Within DFT-r2SCAN, CaZn<sub>6</sub>Ga<sub>2</sub> [#123] (remark: metallic, and in good metals electrons carry most of the heat) is found to have a bulk over shear modulus of 2.00, a longitudinal sound speed of 4.41 km/s, a transverse sound speed of 2.42 km/s, a mean sound speed of 2.70 km/s, a Debye temperature of 314 K and a minimum lattice thermal conductivity of 0.79 W/(m K). CsBa(CO<sub>3</sub>)F [#187] was studied in DFT-r2SCAN, where its bulk over shear modulus equals 2.44, its longitudinal sound speed equals 3.90 km/s, its transverse sound speed equals 2.01 km/s, its mean sound speed equals 2.25 km/s, its Debye temperature equals 248 K and its minimum lattice thermal conductivity equals 0.60 W/(m K).